{"compound": "Ga3Al2AsBi4", "space_group": "Imm2, no. 44", "method": "PET-OMat-S (machine-learned potential)", "volume of the unit cell (Z = 2) [Å³]": 630.5}
{"compound": "Ca3GeSe2S2", "space_group": "P3_1, no. 144", "method": "r2SCAN+rVV10", "volume of the unit cell [Å³]": 581.3, "number of atoms in the cell": 24}
{"compound": "MgW4AlC2", "space_group": "P-6m2, no. 187", "method": "SOGGA", "volume of the unit cell [Å³]": 107.8, "number of formula units Z": 1}
{"compound": "Nb3VCN2", "space_group": "Immm, no. 71", "method": "r2SCAN+rVV10", "volume of the unit cell (14 atoms) [Å³]": 160.6}
{"compound": "SrZnCdF6", "space_group": "P312, no. 149", "method": "mBEEF", "volume of the unit cell (9 atoms) [Å³]": 142.4}
{"compound": "zinc-blende BeSe", "space_group": "F-43m", "method": "PBE+D3", "volume of the unit cell (8 atoms) [Å³]": 136.0, "volume per atom [Å³]": 16.99}
{"compound": "α-WO3", "space_group": "P4/nmm, no. 129", "method": "LDA", "volume of the unit cell [Å³]": 108.9, "number of atoms in the cell": 8}
{"compound": "Ir4NiCu", "space_group": "P3m1, no. 156", "method": "PBEsol", "volume of the unit cell [Å³]": 79.51, "number of atoms in the cell": 6}
{"compound": "Au4AgSn3", "space_group": "Pmm2, no. 25", "method": "LDA", "remark": "doubtful: it relaxed to a cell whose proportions differ from the given one's by over 8%", "volume of the unit cell [Å³]": 169.9, "number of formula units Z": 1, "volume per atom [Å³]": 21.24}
{"compound": "CoNiIr4", "space_group": "P4/mmm, no. 123", "method": "PBEsol", "volume of the unit cell (Z = 1) [Å³]": 77.36}
{"compound": "Rb2TlAs", "space_group": "Amm2", "method": "r2SCAN", "volume of the unit cell [Å³]": 320.3, "number of atoms in the cell": 8, "volume per atom [Å³]": 40.04}
{"compound": "C12H13Br2N3Pd", "space_group": "P-1, no. 2", "method": "r2SCAN+rVV10", "volume of the unit cell [Å³]": 672.7, "number of formula units Z": 2}
{"compound": "TeO2", "space_group": "C2, no. 5", "method": "r2SCAN", "volume of the unit cell (12 atoms) [Å³]": 191.0, "volume per atom [Å³]": 15.92}
{"compound": "Sr2HfTiO6", "space_group": "Amm2", "method": "PBEsol", "volume of the unit cell [Å³]": 258.8, "number of formula units Z": 2}
{"compound": "NaLuO2", "space_group": "R-3m, no. 166", "method": "r2SCAN", "volume of the unit cell (hexagonal axes) [Å³]": 156.7, "number of formula units Z": 3}
{"compound": "CaSb2TiO6", "space_group": "R3", "method": "MS1", "volume of the unit cell (hexagonal axes) [Å³]": 464.0, "number of atoms in the cell": 30}